tetragonal SrMgAg<sub>5</sub> in I-4m2, tetragonal was studied in r2SCAN, where its V/N equals 20.7 Å³ per atom.

orthorhombic ZrRhPdCu in Pmmm, orthorhombic was studied in SCAN+rVV10, where its V/N equals 14.8 Å³ per atom.

Within PET-MAD-S 1.6 (machine-learned potential), monoclinic ordered CaAuMg<sub>0.5</sub>Zn<sub>1.5</sub>Ga in C2, monoclinic is found to have a V/N of 20.1 Å³ per atom.

orthorhombic Co<sub>4</sub>PdNi in Amm2, orthorhombic was studied in MACE-MPA-0 (machine-learned potential), where its V/N equals 11.8 Å³ per atom.

orthorhombic SrPdSiGe<sub>2</sub> in Fmm2, orthorhombic was studied in vdW-DF3-opt1, where its V/N equals 19.7 Å³ per atom.

monoclinic Ca<sub>2</sub>Pt<sub>2</sub>In in C2/c, monoclinic was studied in r2SCAN, where its V/N equals 22.6 Å³ per atom.

Within r2SCAN, orthorhombic Ca<sub>2</sub>CoRhSn<sub>4</sub> in Amm2, orthorhombic is found to have a V/N of 21.8 Å³ per atom.

AgTcF5 in C2/c was studied in r2SCAN, where its V/N equals 15.6 Å³ per atom.

Within r2SCAN, monoclinic Ba<sub>6</sub>SrMg<sub>2</sub> in C2/m, monoclinic is found to have a V/N of 53.9 Å³ per atom.

Within r2SCAN, tetragonal HfTi<sub>2</sub>Au in P4/mmm, tetragonal is found to have a V/N of 18.3 Å³ per atom.

cubic TiOsTe in F-43m, cubic was studied in r2SCAN, where its V/N equals 19.2 Å³ per atom.

Within r2SCAN, NaCa3GeSe3 in P-42m is found to have a V/N of 25.9 Å³ per atom.